Crystal  Space group  Functional  Result
tetragonal Cs3Na(O2)4  I-42m  DFT-r2SCAN  mh (∥ ab) 34 mₑ; hole effective mass along the c axis 50 mₑ
monoclinic TlAg2CrF8  P2/m  r²SCAN+U  effective mass of holes in the [101] direction 5.1 mₑ; mh* along b 11 mₑ
triclinic Bi2CrPaO6  P1  r²SCAN+U  hole mass 2° off the c-axis 1.3 mₑ; hole mass 6° off [1−10] 14 mₑ
monoclinic Sr5N2S2  C2/m  r²SCAN+rVV10  mh* along b 1.5 mₑ; hole effective mass at 5° from the normal to the bc plane 2.7 mₑ; hole mass 5° off the c-axis 8.9 mₑ
SrSnTeSe  Pmm2  r²SCAN+rVV10  mh* along b 0.058 mₑ; hole effective mass along the c axis 0.65 mₑ; mh* along a 0.84 mₑ
rhombohedral RbFe(CO3)2  R-3  r²SCAN+U  mh (∥ ab) 3.5 mₑ
Na2LaAcSe4  P2/m  r²SCAN+rVV10  effective hole mass mh along the reciprocal axis a* 0.83 mₑ; hole effective mass along the c axis 2.1 mₑ; mh* along b 2.1 mₑ
monoclinic C4H4N4Cl2  P21/c  r²SCAN+rVV10  hole band mass in a direction inclined at 8° to [100] 2.8 mₑ; mh at 8° to the (001) plane normal 14 mₑ; mh* along b 46 mₑ
β-zinc metaphosphate  -  DFT-r2SCAN  mh* along b 7.6 mₑ; hole mass 30° off [101] 12 mₑ; hole mass 10° off [10−1] 35 mₑ
tetragonal Cs2PbI2Br2  I4/mmm  r²SCAN+rVV10  mh (∥ ab) 0.26 mₑ
triclinic InCr(BF4)F2  P1  r²SCAN+U  hole band mass in a direction inclined at 7° to [100] 4.3 mₑ; mh at 14° to the (001) plane normal 8.2 mₑ; effective mass of holes at 18° to the b-axis 14 mₑ
monoclinic K3Sr2NpS6  C2/m  r²SCAN+rVV10  mh* along a 2.8 mₑ
rhombohedral K2AtCl  R-3m  r²SCAN+rVV10  mh (∥ ab) 1.4 mₑ
Ba4SbAsBr2  P2/m  r²SCAN+rVV10  mh* along b 0.54 mₑ; effective mass of holes in the [101] direction 2.9 mₑ
orthorhombic KTlSe3  Cmc21  r²SCAN+rVV10  hole effective mass along the c axis 0.67 mₑ; mh* along a 0.78 mₑ; mh* along b 1.0 mₑ
LiAlSi2O6  P21/c  DFT-r2SCAN  mh at 6° to the (001) plane normal 3.1 mₑ; mh* along b 6.0 mₑ; hole band mass in a direction inclined at 6° to [100] 21 mₑ
monoclinic C10H7N3S2  P21/m  r²SCAN+rVV10  mh* along b 3.7 mₑ; mh at 6° to the (001) plane normal 38 mₑ
orthorhombic RuOF2  Immm  r²SCAN+rVV10  mh* along b 0.15 mₑ; hole effective mass along the c axis 16 mₑ; mh* along a 20 mₑ
monoclinic Sm3SbO3  C2/m  DFT-r2SCAN  mh* along b 0.12 mₑ; hole effective mass at 12° from the normal to the bc plane 3.6 mₑ; hole mass 12° off the c-axis 5.3 mₑ
RbCuMgS2  Cmme  r²SCAN+rVV10  mh* along a 0.63 mₑ; hole effective mass along the c axis 1.9 mₑ
defect chalcopyrite magnesium gallium selenide  -  r²SCAN+rVV10  mh (∥ ab) 1.2 mₑ; hole effective mass along the c axis 1.1 mₑ
C12H22Cl2MgN10O6  P-1  r²SCAN+rVV10  hole band mass in a direction inclined at 2° to [100] 1.5 mₑ; effective mass of holes at 2° to the ac-plane normal 25 mₑ
Bi4SnTe7  P-3m1  r²SCAN+rVV10  mh (∥ ab) 0.28 mₑ; hole effective mass along the c axis 0.49 mₑ
monoclinic Sr6Mg7H26  C2/m  DFT-r2SCAN  mh* along b 0.99 mₑ; hole band mass in a direction inclined at 13° to [100] 2.5 mₑ; mh at 13° to the (001) plane normal 6.7 mₑ